r2SCAN+rVV10+SOC predicts that HfTi2Te3 (space group #190) has a unit cell volume of 262.0 Å³ and a number of atoms in the cell of 12. PBEsol predicts that LiInTe2 (space group #166) has a unit cell volume (hexagonal axes, Z = 3) of 315.1 Å³ and a volume per atom of 26.26 Å³. PBE predicts that ZrTiO4 (space group #119) has a unit cell volume of 157.6 Å³ and a number of atoms in the cell of 12. PBEsol predicts that BiRuAl2O6 (space group #146) has a unit cell volume (hexagonal axes) of 313.3 Å³ and a number of atoms in the cell of 30. r2SCAN+rVV10 predicts that Ba3Nb2O7 (space group I4/mmm) has a unit cell volume (Z = 2) of 359.5 Å³. PET-MAD-S 1.6 (machine-learned potential) gives Zr2PdP3 (space group #115) a unit cell volume of 104.8 Å³, a number of formula units Z of 1 and a volume per atom of 17.47 Å³. SevenNet-0 (machine-learned potential) gives Cd3SSe2 (space group #8) a unit cell volume (24 atoms) of 688.4 Å³. SevenNet-l3i5 (machine-learned potential) gives AuAlSb4O12 (space group P2/m) a unit cell volume of 225.4 Å³, a number of atoms in the cell of 18 and a volume per atom of 12.52 Å³. PBEsol predicts that HfZrV4N6 (space group C2/m) has a unit cell volume (24 atoms) of 231.4 Å³. PET-OMat-S (machine-learned potential) predicts that La2Ru2CPb2 (space group #12) has a unit cell volume of 325.5 Å³ and a number of atoms in the cell of 14. PBEsol predicts that Co3RuAl4 (space group #229) has a unit cell volume (Z = 2) of 188.8 Å³ and a volume per atom of 11.80 Å³. PET-OMat-S (machine-learned potential) predicts that Cu4GeTe5 (space group R-3m) has a unit cell volume (hexagonal axes, 30 atoms) of 648.7 Å³ and a volume per atom of 21.62 Å³. r2SCAN+SOC gives Ti2RhN (space group #166) a unit cell volume (hexagonal axes, 12 atoms) of 147.7 Å³. PET-OMat-S (machine-learned potential) predicts that LaSe2 (space group #14) has a unit cell volume of 316.0 Å³ and a number of atoms in the cell of 12. MACE-MPA-0 (machine-learned potential) gives SiGe5N8 (space group R-3m) a unit cell volume (hexagonal axes) of 415.6 Å³ and a number of formula units Z of 3. BEEF-vdW gives AgIn2NiBiSb (space group #5) a unit cell volume (12 atoms) of 280.6 Å³. PET-OMat-S (machine-learned potential) gives In2Ga3N5 (space group Imm2) a unit cell volume (20 atoms) of 267.5 Å³ and a volume per atom of 13.38 Å³. SevenNet-0 (machine-learned potential) gives Li2Ge4O9 (space group #29) a unit cell volume (Z = 4) of 715.1 Å³. r2SCAN+rVV10 gives CsRbSiSeS2 (space group #12) a unit cell volume (Z = 4) of 772.8 Å³. r2SCAN gives GeRu2O5 (space group #141) a unit cell volume (32 atoms) of 390.4 Å³. PET-OMat-S (machine-learned potential) gives Cd3HgTl4Cl4 (space group I-42m) a unit cell volume of 767.8 Å³, a number of formula units Z of 2 and a volume per atom of 31.99 Å³. PBE+D3(BJ) gives ZrSn2Se6 (space group #12) a unit cell volume (Z = 2) of 456.4 Å³ and a volume per atom of 25.36 Å³. LDA predicts that marcasite-type RuAs2 has a unit cell volume of 99.58 Å³ and a number of formula units Z of 2. PBE gives Cs3TaTe4 (space group I-43m) a unit cell volume of 811.2 Å³ and a number of atoms in the cell of 16.